## Ti<sub>2</sub>CrAu (P4/mmm)
r2SCAN results
remark: metallic, and in good metals electrons carry most of the heat
bulk-to-shear modulus ratio: 2.70
compressional wave velocity: 4.71 km/s
shear wave velocity: 2.35 km/s
average speed of sound: 2.63 km/s
T<sub>D</sub>: 315 K
minimum phonon thermal conductivity: 0.85 W/(m·K)

## Pt<sub>6</sub>AuZn (P4/mmm)
r2SCAN results
ρλ figure of merit along the worst transport axis: 8.15 ×10⁻¹⁶ Ω m²

## Cu2Ga2Se3S (C2), at 2 GPa
PBEsol results
volume per atom: 20.1 Å^3/atom

## Y<sub>3</sub>AsBi<sub>2</sub> (P-3m1)
r2SCAN results
mean density of states in a window of roughly ±0.2 eV centred on E<sub>F</sub>: 0.135 states/eV per atom

## ordered MgSe<sub>0.75</sub>S<sub>0.25</sub> (Pmn2<sub>1</sub>)
r²SCAN and r²SCAN+rVV10 results
highest polar LO phonon frequency: 383 1/cm

## Gd2IrO6 (P212121), at 600 K
r2SCAN results
κ<sub>L</sub> along a in a single 100 nm grain: 1.6 W/(m·K)
lattice contribution to the thermal conductivity along b within one grain of size 100 nm: 1.6 W/(m·K)
grain-interior phonon thermal conductivity parallel to c at 100 nm grain size: 1.5 W/(m·K)

## GdCuPb (P6<sub>3</sub>/mmc)
r2SCAN results
average Bader volume per Gd atom: 19.2 Å^3
average Bader volume per Cu atom: 18.4 Å^3
average Bader volume per Pb atom: 31.4 Å^3

## K<sub>2</sub>CaP<sub>4</sub>O<sub>12</sub> (I-4)
r2SCAN results
Ca quadrupolar coupling constant C<sub>Q</sub> (absolute value): 1.16 MHz
highest zero-field quadrupole resonance frequency of the Ca nuclei: 0.248 MHz
principal EFG component V<sub>zz</sub> at the P site: -8.20 ×10²¹ V/m²
(V<sub>xx</sub> − V<sub>yy</sub>)/V<sub>zz</sub> at the P site: 0.59

## CaLaNpO<sub>6</sub> (P-31c)
r2SCAN results
mean net atomic charge of Ca from Bader analysis: 1.59 e
mean net atomic charge of La from Bader analysis: 2.26 e
mean net atomic charge of Np from Bader analysis: 2.91 e
mean net atomic charge of O from Bader analysis: -1.13 e

## HfMoN2 (Pnma), dilute O solute on N's site
r2SCAN results
remark: with a chemical potential of -1.09 eV for the replaced atom
solution energy relative to the elemental solute: -2.38 eV

## Zr2Cd (I4/mmm)
r2SCAN results
distance between nearest cadmium atoms: 3.09 Å
distance between nearest zirconium atoms: 3.09 Å

## CaTiN<sub>2</sub> (Pmmn)
r²SCAN with spin–orbit coupling results
remark: The undoped crystal's own electrons and holes change the coefficient by 10 μV/K or more up to 10¹⁸ per cm³ at 900 K, and the second set's often at heavier doping and lower temperature too. Those values hang on the gap, and on giving electrons and holes the same relaxation time. r2SCAN usually makes a gap too narrow. HSE06 gives these bands a gap of 1.84 eV
Seebeck coefficient along a at zero doping and T = 600 K: -376 μV/K
Seebeck coefficient along a at zero doping and T = 900 K: -221 μV/K
undoped thermopower at 600 K with ∇T along b: -301 μV/K
undoped thermopower at 900 K with ∇T along b: -188 μV/K
c-axis Seebeck coefficient α<sub>c</sub> (undoped, T = 600 K): 1097 μV/K
c-axis Seebeck coefficient α<sub>c</sub> (undoped, T = 900 K): 828 μV/K